Computed values

| crystal | symmetry | system | theory | remark | result |
|---|---|---|---|---|---|
| V2Mo3Cr4 | P-3m1 | - | r2SCAN | - | ρλ figure of merit along the worst transport axis 16.4 ×10⁻¹⁶ Ω m² |
| Y6S3Te5Se | Cm | - | r2SCAN+rVV10 | doubtful | conduction-band effective mass 0.60 m_0 |
| zinc-blende aluminium arsenide | - | diffusion of interstitial B, q=-1 | HSE06 | - | 3D migration barrier 0.39 eV |
| La2AgInS5 | Cmc21 | - | r2SCAN | - | Fröhlich polaron constant α of conduction electrons 1.25; polaron binding energy E_pol (electron) 38 meV; electron-polaron mass m_pol 0.53 m_0; hole–LO-phonon Fröhlich coupling αh 1.94; hole-polaron binding energy Eb 60 meV; m_pol (holes) 1.4 m_0 |